Computed values

When BaV₈O₂₁ (P1̄) is calculated with r2SCAN, the E_f is -2.58 eV per atom. When SrMgP₃O₂N₅ (P2₁/c) is calculated with r2SCAN, the conduction-band effective mass at 2° from the normal to the (001) plane is 1.1 m₀ and the conduction-band effective mass normal to that direction is 0.59 m₀. When the neutral Sr vacancy in cubic SrMn₇O₁₂ (Sr-rich) is calculated with r2SCAN+U, the unrelaxed E_form is 8.07 eV and the change in net magnetic moment is -2 μB. When ZnMn₃O(PO₄)₃ (P2₁/m) is calculated with r2SCAN+U, the occupation n_3d per Zn atom is 10, the DOS-weighted average of E − E_VBM over occupied Zn 3d states is -6.15 eV, the occupation n_3d per Mn atom is 4.9, the DOS-weighted average of E − E_VBM over occupied Mn 3d states is -3.81 eV, the occupation n_3p per P atom is 1.0 and the DOS-weighted average of E − E_VBM over occupied P 3p states is -6.26 eV. We ran r2SCAN+rVV10 on Sr₃Pt (Cmcm) and found that its volume is 37.4 Å^3/atom. When Sb₇O₅F₁₁ (C2) is calculated with HSE06, the calculated smallest direct gap is 5.06 eV, the calculated band gap including spin-orbit coupling is 5.02 eV and the calculated SOC-corrected minimum direct gap is 5.02 eV. When Sc2Ta3Ge4 (P21/c) is calculated with r2SCAN, the N(E_F) is 0.39 per eV per atom. When the Sr vacancy in Sr₂Sc₂(B₂O₅)(BO₃)₂ (P1̄) is calculated with DD-RSH-CAM (remark: further charges may be stable), the acceptor ionization energy (0/−) is 1.62 eV, the (0/−) charge transition level below the CBM is 7.08 eV, the (−/2−) charge transition level above the VBM is 2.88 eV and the (−/2−) charge transition level below the CBM is 5.83 eV. When thallium copper carbonate (P2₁/c) is calculated with r2SCAN, the E above hull is 0.0 meV atom⁻¹, the cohesive energy E_c is 4.88 eV per atom, the ρ is 6.21 g/cc and the SOC-corrected formation energy is -1.186 eV per atom. Experimentally, Tl2Cu(CO3)2 (P21/c) has a density of 6.21 g/cm³ (single crystal). We ran r2SCAN on the (10-10) surface of PrCuPb (P63/mmc) (ending in half a plane of Pr over CuPb) and found that its work function Φ is 2.24 eV. When TaV₄Ga₃ (Immm) is calculated with r2SCAN (remark: With all its spins parallel, the crystal lies 7.1 meV per spin above this order in r2SCAN, which is far less than in the model. So its spins don't follow the model, and none of these values can be relied on), the Weiss constant θ is 27 K. When YCr₄Al₈ (I4/mmm) is calculated with r2SCAN (remark: metallic, and in good metals electrons carry most of the heat), the B/G is 1.13, the P-wave velocity V_P is 7.25 km/s, the v_t is 4.62 km/s, the mean sound velocity v_m is 5.08 km/s, the Debye temperature (Θ_D) is 597 K and the minimal lattice thermal conductivity (k_min) is 1.4 W/mK. When KEu₂Cd₂Sb₃ (Pnma) is calculated with r2SCAN+rVV10, the shortest Cd–Sb bond length is 2.81 Å, the shortest Eu–Sb bond length is 3.26 Å and the shortest K–Sb bond length is 3.38 Å. When LaInSe2 (Amm2) is calculated with r2SCAN + spin-orbit coupling, the valence-band spin splitting is 16 meV, the k-linear spin-splitting coefficient of the valence band is 0.54 eV Å and the conduction-band spin splitting Δ_c is 0.00 meV. When Sr₂IrInC (P4/mmm) is calculated with r2SCAN, the volume-normalised absorption cross-section of a small spherical particle in water over 400–700 nm is 31 μm²/μm³ and the volume-normalised absorption cross-section of a small spherical particle in water over 700–1350 nm is 6.5 μm²/μm³. When Cu₂HgSnSe₂Te₂ (Fmm2) (-1% uniaxial strain along [010]) is calculated with SevenNet-0 (machine-learned potential), the lowest optical phonon frequency at Γ (imaginary shown as negative) is 31.06 cm-1. We ran r2SCAN + spin-orbit coupling on electrons in mercury dibromide (P3̄m1) and found that its thermoelectric power at 600 K and a carrier density of 1e+18 cm⁻³ is -416 μV/K, its thermoelectric power at 600 K and a carrier density of 1e+19 cm⁻³ is -225 μV/K and its thermoelectric power at 600 K and a carrier density of 1e+20 cm⁻³ is -80 μV/K. When SrCa₂Mg₆Sb₆ (P3̄1m) is calculated with vdW-DF2, the volume is 31.0 Å^3/atom. We ran r2SCAN+rVV10 on Ba₃SiO (Pnma) and found that its dE_g/dP is -36.8 meV/GPa, its calculated V(dE_g/dV) is 1.57 eV and its modulus of hydrostatic compression is 42.7 GPa. When Hf₂GeSiO₈ (I4̄) (+1.5% biaxial strain in the (001) plane, other dimensions held) is calculated with SevenNet-0 (machine-learned potential), the E(ε) − E(0) is 8.044 meV atom⁻¹ and the mean in-plane stress σ_∥ (positive = tensile) is 8.159 GPa. We ran r2SCAN on ZrRh₅As (P4/mmm) and found that its reflection dip wavelength λ_dip is 630 nm and its dip reflectance is 51 %. We ran r2SCAN on La₂AuZn (Pmma) and found that its ρ is 8.41 g/cc. We ran HISS on a sheet of Co₂TeO₃Cl₂ (P2₁/m) (2 layers) and found that its surface electron affinity χ is 4.60 eV. We ran r2SCAN+rVV10 on Sr16NiGa4Si27 (P-6m2) (wavelength: 633, thickness: 10) and found that its lowest principal plasma energy is 2.13 eV, its second-highest principal plasma energy divided by the highest is 1, its optical reflectivity at a wavelength of 633 nm is 38 %, its plasmonic quality factor −ε_1/ε_2 at 633 nm is 0.02, its CIELAB lightness is 67 and its red–green coordinate a* is -1.